First-principles data

Calculations on tetragonal Al2MnBeO6 [I4_1/amd] with HSE06 yield a volume of the conventional unit cell of 711.2 Å³ and a number of atoms in the cell of 80.
Calculations on tetragonal Ag2PdZr [I4/mmm] with SevenNet-l3i5 (machine-learned potential) yield a cell volume V of 145.0 Å³ and a number of atoms in the cell of 8.
With r²SCAN, we obtain for BiTe [Fm-3m] a cell volume of 270.7 Å³ and a number of atoms in the cell of 8.
Calculations on rhombohedral WEu2BaO6 [R-3] with PBE+U yield a unit cell volume (hexagonal axes, Z = 3) of 497.7 Å³ and a volume per atom of 16.59 Å³.
With r²SCAN, we obtain for rhombohedral Ga2Zn2O5 [R3m] a cell volume V (hexagonal axes) of 294.0 Å³, a number of formula units Z of 3 and a volume per atom of 10.89 Å³.
Calculations on rock-salt zinc(II) oxide [Fm-3m] with rev-vdW-DF2 yield a unit cell volume (8 atoms) of 79.91 Å³.
With r²SCAN, we obtain for orthorhombic Fe14TiSi [Cmmm] a unit cell volume of 378.9 Å³ and a number of atoms in the cell of 32.
With r2SCAN+rVV10, we obtain for rhombohedral HfP2S6 [R3] a conventional cell volume (hexagonal axes, Z = 3) of 627.8 Å³.
With r²SCAN, we obtain for Mg2Ge2PBiAs2 [C2] a unit cell volume of 415.9 Å³ and a number of formula units Z of 2.
With PBEsol, we obtain for ZrTaHf2 [Fm-3m] a unit cell volume (Z = 4) of 324.5 Å³.
Calculations on monoclinic CuNaRbP [P2_1/m] with r²SCAN yield a unit cell volume (Z = 2) of 206.8 Å³ and a volume per atom of 25.85 Å³.
With HSE06, we obtain for orthorhombic LaCN2F [Cmcm] a unit cell volume (Z = 4) of 265.0 Å³ and a volume per atom of 13.25 Å³.
Calculations on tetragonal Pb4NiIr [P4/mmm] with r²SCAN yield a conventional cell volume (6 atoms) of 142.6 Å³ and a volume per atom of 23.77 Å³.
With r²SCAN, we obtain for monoclinic Al2GaAs2Sb [Cm] a unit cell volume of 298.4 Å³ and a number of atoms in the cell of 12.
Calculations on cubic WBe4O7 [F-43m] with r²SCAN yield a conventional cell volume (48 atoms) of 437.3 Å³.
With r²SCAN, we obtain for Ag2BeSiO4 [I-42d] a cell volume (Z = 4) of 376.3 Å³.
With PBE, we obtain for orthorhombic CoRuMo2Si2 [Pmmm] a conventional cell volume of 92.72 Å³ and a number of formula units Z of 1.
With r2SCAN-L, we obtain for hexagonal Ti2S [P6_3/mmc] a unit-cell volume (6 atoms) of 96.40 Å³ and a volume per atom of 16.07 Å³.
With SCAN, we obtain for rhombohedral ruthenium monoaluminide [R-3m] a conventional cell volume (hexagonal axes, Z = 3) of 78.33 Å³.
With r2SCAN+rVV10, we obtain for tetragonal AuFe [P4/mmm] a unit cell volume of 29.68 Å³ and a number of formula units Z of 1.
With r²SCAN, we obtain for Mg6Sn7O20 [P-1] a unit cell volume (33 atoms) of 377.5 Å³ and a volume per atom of 11.44 Å³.
With GFN1-xTB (tight binding), we obtain for triclinic SnGe2Si7 [P1] a unit cell volume of 232.5 Å³, a number of formula units Z of 1 and a volume per atom of 23.25 Å³.
With LDA, we obtain for Cu2CoSnS4 [I-42m] (remark: doubtful) a unit-cell volume of 289.2 Å³, a number of atoms in the cell of 16 and a volume per atom of 18.07 Å³.
With BLYP, we obtain for B20 osmium monosilicide a cell volume (8 atoms) of 117.4 Å³.
With r²SCAN, we obtain for HfZrSi4C6 [Cm] a volume of the unit cell (24 atoms) of 289.6 Å³.
With r²SCAN, we obtain for Pt3Al [P4/mbm] a cell volume V of 235.8 Å³ and a number of atoms in the cell of 16.
Calculations on orthorhombic NaTaO3 [Pnma] with r²SCAN yield a cell volume (20 atoms) of 234.0 Å³ and a volume per atom of 11.70 Å³.
With rigid-ion Morse (force field), we obtain for orthorhombic GeTiO4 [Cmmm] a unit cell volume of 119.1 Å³ and a number of atoms in the cell of 12.
Calculations on orthorhombic Sn2InZr2Y3 [Cmcm] with r²SCAN yield a unit cell volume (32 atoms) of 841.0 Å³.
With PBEsol, we obtain for PtSi2 [Pnnm] a cell volume V (Z = 2) of 94.52 Å³.
With SevenNet-0 (machine-learned potential), we obtain for cubic Zr2Y2S7 [Fd-3m] a unit cell volume of 2068 Å³ and a number of formula units Z of 8.
Calculations on cubic AgNi [Pm-3m] with SevenNet-0 (machine-learned potential) yield a cell volume (Z = 1) of 27.99 Å³.